DFT results

r²SCAN gives Am₃Mg₂Sb₃O₁₄ (space group R3̄m) a magnetisation μ0M of 0.76 T. r2SCAN+U predicts that VYbLi₂F₈ (space group I4̄) has a magnetisation μ0M of 0.092 T. r²SCAN gives La₈Te (space group P6̄2m) a magnetisation μ0M of 0.052 T and a spin polarization P at the Fermi energy of 8 %. r²SCAN gives EuHPO₄ (space group P2₁/c) a magnetisation μ0M of 0.97 T. r²SCAN gives Pd₅ZrSc₄ (space group P4/mmm) a magnetisation μ0M of 0.043 T and a spin polarization P at the Fermi energy of 5 %. r²SCAN predicts that ZnFe₆Ge (space group P6̄m2) has a magnetisation μ0M of 1.81 T and a spin polarization P at the Fermi energy of -15 %. r²SCAN predicts that Ga₂Pu (space group P6/mmm) has a magnetisation μ0M of 1.11 T and a spin polarization P at the Fermi energy of 33 %. r²SCAN gives NiVZr (space group Amm2) a magnetisation μ0M of 0.059 T and a spin polarization P at the Fermi energy of -2 %. r²SCAN gives Zn₈CuZr₃ (space group R3m) a magnetisation μ0M of 0.12 T and a spin polarization P at the Fermi energy of -10 %. r²SCAN gives NpScLaO₆ (space group P3̄1c) a magnetisation μ0M of 0.086 T. r2SCAN+U gives VZr₃F₁₅ (space group R3̄c) a magnetisation μ0M of 0.10 T.